optB88-vdW gives InLuO3 (R3c, No. 161) a CBM effective mass of 0.32 m0. r²SCAN+rVV10 predicts that CrS4Se2W2 (R3m, No. 160) has a G of 35.2 GPa, a modulus of elasticity of 86.3 GPa, a transverse contraction ratio of 0.23, a volumetric mass density of 6.96 g/cm³, an inverse volume compressibility of 37.5 GPa and an A^U of 5.6. r2SCAN meta-GGA gives MgPd2Sr2 (Fdd2, No. 43) a main component Vzz of the EFG tensor at Sr of 5.52 ×10²¹ V/m², an EFG asymmetry parameter η at the Sr site of 0.61, a magnitude of e²qQ/h at the Sr site of 40.7 MHz, a highest pure quadrupole resonance frequency of strontium of 6.57 MHz, a main component Vzz of the EFG tensor at Mg of -1.91 ×10²¹ V/m² and an EFG asymmetry parameter η at the Mg site of 0.16. r2SCAN meta-GGA gives B4BiO12Sc3 (R32, No. 155) a G of 56.2 GPa, a modulus of elasticity of 151 GPa, a transverse contraction ratio of 0.34, a volumetric mass density of 4.37 g/cm³, an inverse volume compressibility of 154 GPa and an A^U of 1.6. r2SCAN meta-GGA predicts that LaCoGa4 (Cmcm) has a magnitude of e²qQ/h at the Co site of 13.1 MHz and a highest pure quadrupole resonance frequency of cobalt of 2.66 MHz. r²SCAN+rVV10 predicts that BaSnS2 (Pm) has a Ba 5p PDOS per atom integrated over occupied states of 6.0, a barium 5p band centre (filled states only, valence band top at zero) of -12.62 eV, a Sn 5s PDOS per atom integrated over occupied states of 1.7, a tin 5s band centre (filled states only, valence band top at zero) of -5.89 eV, a Sn 5p PDOS per atom integrated over occupied states of 2.0 and a S 3p PDOS per atom integrated over occupied states of 5.0. r²SCAN+U gives NaNiO6WYb (P2_1, No. 4) an average Bader volume of Na of 7.8 Å^3, an average Bader volume of Yb of 11.7 Å^3, an average Bader volume of Ni of 8.8 Å^3, an average Bader volume of W of 8.6 Å^3 and an average Bader volume of O of 12.5 Å^3. r2SCAN meta-GGA gives Sc5HfAl2 (Pbam) an absolute local spin moment on Sc including SOC of 0.41 μ_B, an absolute local spin moment on Hf including SOC of 0.47 μ_B and a total spin magnetic moment with spin-orbit coupling of 3.54 μB per formula unit. r²SCAN + spin-orbit coupling gives F6HgIrTl (P-31c, No. 163) a valence-band spin splitting of 0.00 meV, a spin-splitting coefficient αVB of 0.00 eV Å, an energy separation of the spin-split conduction bands of 0.00 meV and a CB spin-splitting coefficient α of 0.00 eV Å. PBEsol+DMFT predicts that CoO6Pb2Te (R-3, No. 148) (+3.6% uniaxial strain along [0001]) has a largest local d moment surviving at long times in the paramagnet of 2.859 μ_B and a maximum equal-time d-shell moment of 2.885 μ_B. r²SCAN+U predicts that LaNiO4 (P-1, No. 2) has a maximum phonon frequency of 893 cm⁻¹, a mean vibrational frequency of 351 cm⁻¹, an equivalent Debye temperature for the first phonon frequency moment of 673 K, a max. phononic bandgap width of 135 cm⁻¹, a ZPE of 65.2 meV atom⁻¹ and a constant-volume specific heat capacity at 298 K of 0.440 J/(g K). r²SCAN+rVV10 predicts that amorphous Al58La42 oxynitride with 47% N (remark: a learned potential made the glass; this method failed its lab check; its conductivities tend to be low) has a thermal conductivity at 600 K from Allen-Feldman theory of 0.928 W/m-K.